Calculations on La2Zn2Si (C2/m) with DFT (r2SCAN) yield a conventional cell volume (Z = 4) of 490.8 Å³ and a volume per atom of 24.54 Å³.

Calculations on NiP5O14 (P21/c, #14) with r²SCAN+U yield a conventional cell volume of 1009 Å³, a number of formula units Z of 4 and a volume per atom of 12.61 Å³.